According to DFT (r2SCAN), LaPdGa$_{4}$ (space group Cmcm) has a ΔE$_{f}$ of -0.6 eV per atom.
According to hybrid DFT (HSE06), the N–vacancy pair in germanium (Ge) has a (-/0) thermodynamic transition level above the valence band edge of 0.16 eV, a (-/0) thermodynamic transition level below the conduction band edge of 0.59 eV, a (2-/-) thermodynamic transition level above the valence band edge of 0.42 eV, a (2-/-) thermodynamic transition level below the conduction band edge of 0.33 eV, a (3-/2-) thermodynamic transition level above the valence band edge of 0.62 eV and a (3-/2-) thermodynamic transition level below the conduction band edge of 0.13 eV.